DFT results

Experimentally, unstrained SiU3 (I4/mcm) has a band gap of 0 eV (metallic, no gap). When tetragonal SiU₃ (+2.4% equibiaxial strain in (100)) is calculated with rMS-RPBEl, the calculated band gap is 0.00 eV. When barium silver germanide (Ba₄AgGe) (space group C2/c, No. 15) is calculated with PET-OMAD-S (machine-learned potential), the formation energy is -0.25 eV per atom. We ran r2SCAN meta-GGA on the La-Ga compound LaGa₄ (space group Imma, No. 74) and found that its width of hyperbolic range is 0.00 eV and its mean interband ε2 from 800 to 2500 nm is 67. We ran r²SCAN+rVV10 on mercury telluride (HgTe) (space group P3₂21, No. 154) and found that its mean phonon frequency (Hg) is 58 cm-1 and its mean phonon frequency (Te) is 102 cm-1. We ran r²SCAN+rVV10 on NbSe3 (space group P21/m) and found that its plasma frequency is 4.57 eV, its rms Fermi velocity is 7.56 ×10⁵ m/s, its resistivity times mean free path is 20.6 ×10⁻¹⁶ Ω m², its lowest plasma frequency is 1.55 eV, its highest plasma frequency is 7.10 eV and its resistivity times mean free path along best axis is 10.7 ×10⁻¹⁶ Ω m². When I₂Se₂Sn₃ (space group C2/m, No. 12) is calculated with r²SCAN+rVV10, the hole mass (along b) is 0.14 m_e, the hole mass (at 12° from the normal to the ab plane) is 0.37 m_e and the hole mass (at 12° from a) is 0.88 m_e. We ran PET-MAD-S 1.6 (machine-learned potential) on vanadium zirconium tin selenide (VZrSnSe₆) (space group R3, No. 146) (remark: doubtful: it includes the strain energy of another functional's geometry) and found that its formation energy is -0.84 eV per atom. When Ga_Hf in GeHfS₃ (space group Pnma, No. 62) is calculated with r²SCAN+rVV10, against HSE06's band edges, the defect's deepest level, from the nearer band edge is 0.39 eV and the Ga's acceptor level above the valence-band top is 0.39 eV.